DFT results

| formula | symmetry | case | theory | remark | highest optical phonon frequency at Γ [cm^-1] |
|---|---|---|---|---|---|
| Ga2Na2S3Se | P3m1, no. 156 | P = 3 GPa | r2SCAN+D3(BJ) | without LO-TO splitting | 360 |
| β-diniobium carbide | - | - | PET-OMAD-S (machine-learned potential) | without LO-TO splitting | 620 |